Calculated properties

## Cu₃SbS₃ (space group #19)
a fit to the RPA's screening (on r²SCAN's bands) results
range-separation parameter μ: 1.29 Å⁻¹

## Si₃As₄ (space group #121)
a fit to the RPA's screening (on r²SCAN's bands) results
range-separation parameter μ: 1.24 Å⁻¹

## BaAs₂ (barium arsenide) (space group #7)
a fit to the RPA's screening (on r²SCAN's bands) results
range-separation parameter μ: 1.17 Å⁻¹

## Ba₂Ag₂HfSe₅ (barium silver hafnium selenide) (space group #12)
a fit to the RPA's screening (on r²SCAN's bands) results
range-separation parameter μ: 1.25 Å⁻¹

## Ag₂GaAlSe₄ (silver gallium aluminum selenide) (space group #82)
a fit to the RPA's screening (on r²SCAN's bands) results
range-separation parameter μ: 1.21 Å⁻¹

## AgBS₂ (space group #122)
a fit to the RPA's screening (on r²SCAN's bands) results
range-separation parameter μ: 1.38 Å⁻¹

## Ba₃SrNb₂O₉ (barium strontium niobium oxide) (space group #164)
a fit to the RPA's screening (on r²SCAN's bands) results
range-separation parameter μ: 1.38 Å⁻¹

## SrAlSiH (space group P3m1)
a fit to the RPA's screening (on r²SCAN's bands) results
range-separation parameter μ: 1.19 Å⁻¹